With DFT-r2SCAN, we obtain for orthorhombic GaCuTeS(110) (space group I212121, orthorhombic) (CuGaS2-terminated, with CuGaTe2 beneath and, on the other side, CuGaTe2-terminated, with CuGaS2 beneath) a mean surface excess energy per unit area of 0.35 J m-2, an energy of occupied surface states above the valence band maximum of 0.14 eV and a half the trace of the mean surface stress tensor (tensile positive) of 0.3 N/m.
Calculations on tetragonal Au2Rb5I (space group I4/mcm, tetragonal) with DFT-r2SCAN yield a computed band gap including spin-orbit coupling of 0.00 eV.
With DFT-r2SCAN, we obtain for monoclinic Sm2C3N6 (space group C2/m, monoclinic) (at T = 600 K) a percentage ratio of third-order to harmonic forces under classical thermal sampling of 21 and an off-diagonal contribution to lattice thermal conductivity in percent of 10.
With r2SCAN+rVV10, we obtain for LiTlReBr6 (space group P-31c) a VB1–VB2 splitting in the spin channel of the VBM of 0.00 eV.
With DFT-PBEsol, we obtain for cubic Pb3Pa (space group Pm-3m, cubic) a magnetic moment per atom of 0.00 μB per atom.
Calculations on an In antisite on the S site in normal spinel magnesium indium sulfide with r2SCAN with HSE06 band edges yield a (3+/1+) CTL above the VBM of 2.17 eV, a (3+/1+) CTL below the CBM of 0.58 eV, a (1+/1−) CTL above the VBM of 2.34 eV, a (1+/1−) CTL below the CBM of 0.41 eV, a (1−/2−) CTL above the VBM of 2.71 eV and a (1−/2−) CTL below the CBM of 0.04 eV.
With r2SCAN+rVV10, we obtain for orthorhombic sodium orthovanadate (space group Pmn21, orthorhombic) a mean atomic volume of 14.5 Å³/atom.
With DFT-HSE06, we obtain for monoclinic ZnAgKCl4 (space group P21/m, monoclinic) a computed E_g of 4.70 eV.
Calculations on tetragonal HgNaSbS4 (space group I-4, tetragonal) with DFT-r2SCAN yield an electron effective mass m* of 0.43 mₑ.
Calculations on monoclinic Al3PdY3 (space group C2/m, monoclinic) with DFT-r2SCAN yield a computed E_g of 0.00 eV.
Calculations on Na3LuF6 (space group R3) with DFT-r2SCAN yield a mean atomic volume of 14.1 Å³/atom.
Calculations on orthorhombic CoMnGe with DFT-r2SCAN yield a directionally averaged linear thermal expansion coefficient α_L at 1000 K of 14.1 ppm/°C.
With DFT-r2SCAN, we obtain for Ca3Rh6Si5 (space group Pmmn) a PDOS(E_F) of calcium 3d orbitals per eV per atom of Ca of 0.24, a PDOS(E_F) of rhodium 4d orbitals per eV per atom of Rh of 0.28 and a PDOS(E_F) of silicon 3p orbitals per eV per atom of Si of 0.31.
Calculations on Rh2Sn (space group Pnma) with DFT-r2SCAN (remark: without LO-TO splitting) yield a highest phonon wavenumber at q = 0 (without LO–TO splitting) of 230 1/cm.
With DFT-r2SCAN, we obtain for cubic lithium hexafluorophosphate (space group Fm-3m, cubic) a lowest zone-center optical phonon frequency (negative if imaginary) of -60.07 1/cm.
Calculations on monoclinic Ni4PdPt4Fe3 (space group Pm, monoclinic) with DFT-PBEsol yield a N(E) within ~0.4 eV of E_F of 0.968 states/eV per atom, an electron spin polarization in an energy window around E_F of -52.27 % and a maximum site-projected spin moment of 3.120 μB.
With DFT-r2SCAN, we obtain for monoclinic MoTa18Ge11(11-2) (space group C2, monoclinic) a surface energy per unit area of 1.84 J m-2.
Calculations on rhombohedral calcium hexafluorosilicate (space group R-3, rhombohedral) with PET-MAD-S 1.6 (machine-learned potential) yield a lowest zone-center optical phonon frequency (negative if imaginary) of 97.10 1/cm.
With DFT-r2SCAN, we obtain for tetragonal CrWNb2 (space group P4/mmm, tetragonal) a Drude plasma energy ħΩ_p of 6.31 eV, an RMS Fermi velocity of 5.76 ×10⁵ m/s, a figure of merit ρ_0λ of 7.53 ×10⁻¹⁶ Ω m², a lowest plasma frequency ω_p of 6.17 eV, a plasma frequency along the direction where it is highest of 6.57 eV and a ρλ product along the best axis of 6.67 ×10⁻¹⁶ Ω m².
Calculations on Tl2PaBr4F2 (space group C2/m) with r2SCAN+rVV10 yield an E_above_hull of 60 meV/atom, an atomisation energy per atom of 4.15 eV atom⁻¹, a ρ of 6.45 g/cm^3 and a formation energy E_f calculated with spin–orbit coupling (SOC) of -1.965 eV atom⁻¹.
Calculations on hexagonal GaMnSm3S7 (space group P63, hexagonal) with DFT-r2SCAN yield an averaged Sm self-IFC of 117 N/m, an averaged Mn self-IFC of 79 N/m, an averaged Ga self-IFC of 194 N/m and an averaged S self-IFC of 118 N/m.
Calculations on orthorhombic Bi3Mg (space group Imm2, orthorhombic) with r2SCAN+rVV10 yield a product of resistivity and electron mean free path along the least favourable axis of 23.7 ×10⁻¹⁶ Ω m².
With r2SCAN+U, we obtain for orthorhombic FeCm3O6 (space group Cmc21, orthorhombic) an electron effective mass m* of 30.00 mₑ.
Calculations on the 237Np Mössbauer parameters of tetragonal NpCaK2F8 (space group I-4m2, tetragonal) with DFT-r2SCAN yield a δ(Np) relative to NpAl2 of -4 mm/s.